Q: What does r2SCAN+U give for the (010) surface of GeV2O4F2 (Pnma) (ending in F over VO)?
A: The surface energy is 1.2 J/m².

Task: estimate the r2SCAN+rVV10 result for K₄TlBr₅ (No. 71).
Answer: volume 35 Å³ per atom

Task: estimate the MACE-MPA-0 (machine-learned potential) result for KLaHf₂O₆ (No. 225).
Answer: energy relative to the Amm2 structure 88.39 meV/atom

Task: estimate the r2SCAN+U and HSE06 result for La2CrSbO7 (Imma).
Answer: strongest infrared line 375 cm-1, strongest infrared line's intensity 2153 km/mol, total infrared intensity 9508 km/mol and highest polar longitudinal frequency 700 cm-1